According to SevenNet-0 (machine-learned potential), InAlN2 (#166) has a cell volume (hexagonal axes) of 129.2 Å³ and a number of formula units Z of 3. At the r²SCAN+rVV10 level, CrSBr (I41md) shows a unit cell volume of 508.1 Å³ and a number of formula units Z of 8.